SrRh2F11(110) surface (space group I4/mcm, #140) (terminated by 4 F over Rh2F3 (out of Rh2F4) and 4 F) was studied in r2SCAN, where its workfunction equals 8.75 eV. TaNb8(100) surface (space group I4/mmm, #139) (19.6 Å film) was studied in HSE06, where its workfunction equals 3.52 eV. Within r2SCAN, YHf2B6(11-21) surface (space group P6/mmm, #191) is found to have a workfunction of 3.78 eV. Within r2SCAN, a (110) film of Ru2AuAl3 (about 11 Å thick (on the ordered crystal's own axes), with In for the outermost Al) is found to have a workfunction of 4.31 eV. Hf8Ni4N(010) surface (space group Imma, #74) (no spin) was studied in r2SCAN, where its workfunction equals 3.78 eV. θ-Ni2Si(11-20) surface (space group P63/mmc, #194) (terminated by Ni2Si over Ni2Si) was studied in r2SCAN, where its workfunction equals 5.09 eV. In the lab, Ni2Si (Pnma) shows a work function of 4.94 eV. Within LDA, the (11-20) surface of Mo2Ru3Ni (space group P-6m2) (8.2 Å film) (remark: doubtful) is found to have a workfunction of 4.16 eV. Within r2SCAN, the (101) surface of ZrAu4 (space group Pnma) is found to have a workfunction of 4.91 eV. C15 NaAu2(111) surface (terminated by Au over Na) was studied in r2SCAN, where its workfunction equals 4.06 eV. Hf2CuSb3(100) surface (space group P-4m2, #115) (terminated by a half layer of HfSb2 over HfCuSb) was studied in r2SCAN, where its workfunction equals 4.42 eV. Sr6CaBi2F10(107) surface (space group I4/mmm, #139) was studied in r2SCAN, where its workfunction equals 2.38 eV. Within PBEsol, Co8Al(001) surface (space group I4/mmm, #139) (5.2 Å film) is found to have a workfunction of 4.76 eV. Within LDA, TiRh5Zn2(100) surface (space group I4/mmm, #139) (9.8 Å film) is found to have a workfunction of 4.86 eV. Within r2SCAN, Ta2V2C3(31-1) surface (space group C2/m, #12) is found to have a workfunction of 3.93 eV. Within r2SCAN, CsCl-type HoAu(100) surface (terminated by Au over Ho) is found to have a workfunction of 4.41 eV. Within r2SCAN, the (100) surface of YZn3 (space group Pnma) (ending in Zn over Zn) is found to have a workfunction of 4.01 eV. Within r2SCAN, the (10-11) surface of Ba7Al(BO3)6 (space group R-3) (ending in O over BaO (out of BaO2) and B) is found to have a workfunction of 4.42 eV. Within LDA, CaPtZnAl2(100) surface (space group I4mm, #107) (12.4 Å film) is found to have a workfunction of 3.68 eV. Within r2SCAN+rVV10, Sc2AsTe(10-10) surface (space group R-3m, #166) (11.3 Å film) is found to have a workfunction of 3.65 eV. Within r2SCAN, Ca5Ag3(001) surface (space group I4/mcm, #140) (terminated by a half layer of Ag over 2 Ca) is found to have a workfunction of 3.06 eV. CaRhSn2(170) surface (space group Cmcm, #63) was studied in r2SCAN, where its workfunction equals 3.39 eV. Within HSE06, the (110) surface of Ba5Ga (space group P4/mmm) (8.8 Å film) is found to have a workfunction of 2.40 eV. Within PBEsol, MgHfPtPd(110) surface (space group F-43m, #216) (11.4 Å film) is found to have a workfunction of 4.12 eV. Within r2SCAN, Mg6In5Sn(100) surface (space group Immm, #71) (terminated by Mg6In5Sn over Mg6In5Sn) is found to have a workfunction of 3.95 eV.